1. V4Cu5O12 (C2/c): r2SCAN energy of formation -1.7 eV/atom
2. LaOS (Cmce): r2SCAN mean on site force constant (La) 182 N/m, mean on site force constant (O) 125 N/m, mean on site force constant (S) 125 N/m
3. CoCuAl (P3m1): PET-OMat-S (machine-learned potential) shear modulus (Hill average) 55.00 GPa, Young's modulus (Hill average) 144.4 GPa, elastic constant C11 194.3 GPa, elastic constant C12 97.73 GPa, elastic constant C13 84.19 GPa, elastic constant C33 237.1 GPa
4. Ca2Mg6Sn3 (P-62m): r2SCAN bulk modulus 39 GPa
5. Ag2Cu5 (R-3m): SevenNet-l3i5 (machine-learned potential) volume 14 Å³/atom
6. CsScMo2O8 (P-3m1), F substitutional on O (F_{O}), site 2d at 1/3 2/3 0.06, in the growth that favours it most: r2SCAN with HSE06 band edges (remark: further charges may be stable) formation energy with Fermi level in mid gap 0.20 eV
7. Cs2Rb2OBr2 (I4/mmm): vdW-DF-C09 (remark: doubtful: it includes the strain energy of another functional's geometry) energy of mixing from Rb4OBr2 and Cs4OBr2 in the I4/mmm structure -31.92 meV/atom
8. BaAu3Si (R3m): HSE12s volume 23 Å³/atom
9. (100) HfCo3Si2 surface (C2/m): PET-MAD, on structures that it relaxed and DFT didn't (remark: on the second side of (100), next to Co and Hf) energy of H2O's fragments side by side by a learned potential, which relaxed the structures -2.50 eV
10. Hf2Co2Sn (Cmmm): r2SCAN elastic constant (C44) 48.9 GPa, elastic constant (C55) 66.7 GPa, elastic constant (C66) 63.0 GPa
11. Ru (P63/mmc): r2SCAN interband ε2 (3 eV) 28, interband ε2 (5 eV) 5.9
12. Pt5InGe (P4/mmm): HISS calculated band gap 0.0 eV
13. Cs2NaMoF6 (Fm-3m): r2SCAN+U field gradient Vzz (Cs) 0.00 ×10²¹ V/m², field gradient Vzz (Na) 0.00 ×10²¹ V/m², field gradient Vzz (Mo) 0.00 ×10²¹ V/m², field gradient Vzz (F) 7.71 ×10²¹ V/m², field gradient's asymmetry (F) 0.00
14. Lu3TaO7 (Pnma): r2SCAN shifted to the HSE06 gap onset of direct absorption at 1 per μm 5.42 eV, calculated onset above band gap 0.27 eV, onset of direct absorption at 10 per μm 5.93 eV, direct absorption at 589 nm 0.00 per μm, efficiency of an ideal solar cell 0.5 μm thick by direct absorption 0.0 %
15. Fe2TaGe (Fm-3m): r2SCAN net moment 0.0 μB/atom
16. Au2GaBi (C2/m): r2SCAN absorption of a small sphere in water (400 to 700 nm) 10 μm²/μm³, absorption of a small sphere in water (700 to 1350 nm) 1.9 μm²/μm³
17. Na6SnCl8 (Fm-3m): r2SCAN+rVV10 shifted to the HSE06 gap refractive index at long wavelengths 1.74, electronic permittivity 3.03, refractive index at 589 nm 1.78, Abbe number 24, onset of direct absorption at 1 per μm 4.49 eV, calculated onset above band gap 0.16 eV
18. Ta2Si2O8(SO4) (Cc): r2SCAN shear modulus 40.9 GPa, Young's modulus 105 GPa, Poisson ratio 0.28, density 4.26 g/cm³, hydrostatic bulk modulus 60.2 GPa, universal anisotropy index 2.3
19. SC16 GaAs (Pa-3), +2.25% biaxial strain in the (111) plane: HISS energy relative to the unstrained cell 11.21 meV/atom, mean in-plane stress, positive in tension 3.643 GPa
20. ordered Rb1.5Li0.5ZnF4 (P-3m1): r2SCAN energy of formation -2.8 eV/atom
21. CrFeCo6 (P-6m2): r2SCAN + spin-orbit coupling orbital moments (spins along a, Cr) -0.008 μB
22. CsAuF6 (R-3), -1% biaxial strain in the (10-10) plane: PBEsol static permittivity 5
23. NbTi3Sb2P2 (P3m1): PBEsol density of states within about 0.2 eV of the Fermi level 0.414 states/eV per atom
24. orthorhombic LuFeO3 (Pnma): r2SCAN Neel temperature 595 K, mean field temperature 812 K, Curie Weiss temperature -761 K, magnon bandwidth 93 meV, fastest magnon speed 32 km/s; vs measured: Néel temperature = 625 K (distorted perovskite, canted antiferromagnet with weak ferromagnetism)
25. CsAg2I2Cl (Cmcm): r2SCAN+rVV10 electrons per atom (filled shells, Cl 3p) 5.6, band centre from the valence band top (filled shells, Cl 3p) -2.82 eV
26. ordered Cd0.25Zn0.75Te (P-43m): r2SCAN + spin-orbit coupling undoped Seebeck coefficient (900 K) -447 μV/K
27. C12H4F4Cl2O2 (P-1): GAM (remark: doubtful: it includes the strain energy of another functional's geometry) energy of formation -0.5 eV/atom
28. ZnInGaO4 (R3m), O 1s core level, reference: IrO2, in space group 136: r2SCAN binding energy from the valence band top 528.64 eV, binding energy shift -1.36 eV, initial state part of the shift -2.89 eV, screening part of the shift 1.54 eV
29. P4/mmm MnPd(001) on Amm2 BaTiO3(100): r2SCAN+rVV10 shortest distance across 1.96 Å, interface dipole 0.0567 eV
30. Sr2PdF6 (Cmce), holes: r2SCAN + spin-orbit coupling (remark: The holes are so heavy that they may hop rather than move in bands, which the calculation assumes) highest power factor over relaxation time (300 K) 2.0 ×10¹⁰ W/(m K² s), highest power factor over relaxation time (600 K) 1.0 ×10¹⁰ W/(m K² s), highest power factor over relaxation time (900 K) 0.71 ×10¹⁰ W/(m K² s)
31. Cs3PaNp2S6 (C2/m): r2SCAN+rVV10 electrons per atom (filled shells, Np 5f) 4.2, band centre from the Fermi level (filled shells, Np 5f) -1.41 eV, electrons per atom (filled shells, S 3p) 4.7, band centre from the Fermi level (filled shells, S 3p) -4.15 eV
32. SrAg2Al (R-3m): r2SCAN absorption of a small sphere in water (400 to 700 nm) 46 μm²/μm³, absorption of a small sphere in water (700 to 1350 nm) 3.9 μm²/μm³